First-principles data

ZnPt₄Ni₂Pd₂ [No. 44]
functional: r2SCAN
remark: another spin order may be lower
total spin moment: 2.90 μB/formula unit

Fe3Cu3C2 [R32]
functional: PBEsol
remark: another spin order may be lower
total spin moment: 3.74 μB/formula unit

Ca₃Zr₂O₇ [No. 36]
functional: r2SCAN
total spin moment: 0.00 μB/formula unit

La₅As₄Te [No. 71]
functional: r2SCAN+rVV10
total spin moment: 0.00 μB/formula unit

Dy2Se2S [Pnma]
functional: r2SCAN+rVV10
remark: 4f moments left out
total spin moment: 0.00 μB/formula unit

CsPt₂Te₃ [No. 166]
functional: r2SCAN+rVV10
total spin moment: 0.00 μB/formula unit

Ge₂SeS [No. 174]
functional: HSE06
total spin moment: 0.00 μB/formula unit

NiCu₅Al₄ [No. 166]
functional: r2SCAN
total spin moment: 0.00 μB/formula unit

Fe₈SbAs₂P [No. 44]
functional: PBEsol
remark: another spin order may be lower
total spin moment: 12.67 μB/formula unit

Ti₄CoIrAl₄ [No. 2]
functional: PBEsol+SOC
remark: another spin order may be lower
total spin moment: 0.72 μB/formula unit

L12 Ni₃Fe [No. 221]
functional: PW91
total spin moment: 4.64 μB/formula unit

Zr7Ni4As8 [Pm]
functional: r2SCAN
total spin moment: 0.00 μB/formula unit